First-principles data

LaAuOSe (P4/nmm); MS1; unit cell volume (Z = 2): 156.5 Å³
GaHgCl<sub>4</sub> (P-1, no. 2); r2SCAN+D4; unit cell volume (Z = 2): 327.6 Å³
GdH<sub>3</sub>O<sub>3</sub> (P6<sub>3</sub>/m, no. 176); GGA-PBE; unit cell volume: 129.1 Å³; number of formula units Z: 2
WTiGe (I4mm, no. 107); MS0; unit cell volume: 91.56 Å³; number of formula units Z: 2
Pt<sub>3</sub>Np<sub>2</sub>Si<sub>4</sub> (Cmcm, no. 63); GGA-PBEsol; unit cell volume: 620.3 Å³; number of formula units Z: 4
Y5Zr4N8F2 (R-3m); r2SCAN+rVV10; unit cell volume (hexagonal axes): 752.4 Å³; number of atoms in the cell: 57; volume per atom: 13.20 Å³
Hg<sub>2</sub>CsF<sub>3</sub> (P-6m2, no. 187); r2SCAN+rVV10; unit cell volume (6 atoms): 129.4 Å³
Ag<sub>2</sub>Pd<sub>5</sub> (C2/c, no. 15); PET-MAD-S 1.6 (machine-learned potential); unit cell volume (Z = 4): 438.0 Å³